Computed values

- tetragonal Sc2Au2Sn (space group P4/mbm): r²SCAN energy above hull 50 meV/atom, cohesive energy 4.44 eV/atom, states at Fermi level 0.34 per eV per atom, unenhanced Sommerfeld coefficient 4.05 mJ/(mol K²), density 9.83 g/cm³, formation energy with spin-orbit coupling -0.834 eV/atom
- tetragonal Ti2NiIrCu2Al2 (space group P-4m2): r²SCAN energy above hull 17 meV/atom, cohesive energy 5.12 eV/atom, states at Fermi level 0.64 per eV per atom, unenhanced Sommerfeld coefficient 12.00 mJ/(mol K²), density 8.16 g/cm³, formation energy with spin-orbit coupling -0.600 eV/atom
- orthorhombic V12AlSb3 (space group Pmmm): r²SCAN energy above hull 31 meV/atom, cohesive energy 4.45 eV/atom, states at Fermi level 0.88 per eV per atom, unenhanced Sommerfeld coefficient 33.1 mJ/(mol K²), density 7.17 g/cm³, formation energy with spin-orbit coupling -0.245 eV/atom
- Tb3CuAl3Ge2 (space group P-62m): r²SCAN energy above hull 0.0 meV/atom, states at Fermi level 0.38 per eV per atom, unenhanced Sommerfeld coefficient 8.01 mJ/(mol K²), density 7.19 g/cm³
- hexagonal SrCo3Ge2 (space group P63/mmc): r²SCAN energy above hull 42 meV/atom, cohesive energy 4.21 eV/atom, states at Fermi level 0.52 per eV per atom, unenhanced Sommerfeld coefficient 7.32 mJ/(mol K²), density 6.66 g/cm³
- trigonal Cs3Ag2CoCl9 (space group P-3m1): r²SCAN+U+rVV10 energy above hull 28 meV/atom, states at Fermi level 0.27 per eV per atom, unenhanced Sommerfeld coefficient 9.4 mJ/(mol K²), density 4.24 g/cm³
- hexagonal SrCu (space group P63/mmc): r²SCAN+rVV10 energy above hull 0.0 meV/atom, cohesive energy 3.09 eV/atom, states at Fermi level 0.50 per eV per atom, unenhanced Sommerfeld coefficient 2.36 mJ/(mol K²), density 4.10 g/cm³
- tetragonal Sc3Ru2Sn (space group P4/mmm): r²SCAN energy above hull 2 meV/atom, cohesive energy 5.31 eV/atom, states at Fermi level 0.35 per eV per atom, unenhanced Sommerfeld coefficient 4.92 mJ/(mol K²), density 6.93 g/cm³, formation energy with spin-orbit coupling -0.653 eV/atom
- hexagonal SrCaPd4In2 (space group P-6m2): r²SCAN energy above hull 21 meV/atom, cohesive energy 3.84 eV/atom, states at Fermi level 0.40 per eV per atom, unenhanced Sommerfeld coefficient 7.52 mJ/(mol K²), density 7.36 g/cm³
- orthorhombic Y3Co2Al3 (space group Pnma): r²SCAN energy above hull 53 meV/atom, cohesive energy 4.43 eV/atom, states at Fermi level 0.76 per eV per atom, unenhanced Sommerfeld coefficient 14.24 mJ/(mol K²), density 4.81 g/cm³
- orthorhombic Ba2Ag5Zn5 (space group Pmmm): r²SCAN energy above hull 61 meV/atom, cohesive energy 2.32 eV/atom, states at Fermi level 0.44 per eV per atom, unenhanced Sommerfeld coefficient 12.4 mJ/(mol K²), density 7.40 g/cm³
- cubic La4AlGe (space group F-43m): r²SCAN energy above hull 100 meV/atom, cohesive energy 4.31 eV/atom, states at Fermi level 0.91 per eV per atom, unenhanced Sommerfeld coefficient 12.84 mJ/(mol K²), density 5.73 g/cm³
- orthorhombic Ni2IrPd (space group Pmmm): r²SCAN energy above hull 72 meV/atom, cohesive energy 5.08 eV/atom, states at Fermi level 0.91 per eV per atom, unenhanced Sommerfeld coefficient 8.56 mJ/(mol K²), density 13.63 g/cm³, formation energy with spin-orbit coupling 0.043 eV/atom
- monoclinic La2VN3 (space group C2/c): r²SCAN energy above hull 0.0 meV/atom, cohesive energy 5.99 eV/atom, states at Fermi level 0.30 per eV per atom, unenhanced Sommerfeld coefficient 4.26 mJ/(mol K²), density 6.74 g/cm³
- monoclinic BaMg3Pb2 (space group C2/m): r²SCAN energy above hull 16 meV/atom, cohesive energy 2.55 eV/atom, states at Fermi level 0.29 per eV per atom, unenhanced Sommerfeld coefficient 4.08 mJ/(mol K²), density 5.75 g/cm³, formation energy with spin-orbit coupling -0.428 eV/atom
- rhombohedral Mn3VSe8 (space group R-3m): r²SCAN+rVV10 energy above hull 14 meV/atom, cohesive energy 3.79 eV/atom, states at Fermi level 0.29 per eV per atom, unenhanced Sommerfeld coefficient 8.0 mJ/(mol K²), density 5.47 g/cm³